DFT results

We ran r²SCAN on Y₂Cu₂Ge₃ (space group Cmcm, no. 63) and found that its phonon-limited resistivity at 300 K along the best direction is 26.54 μΩ cm.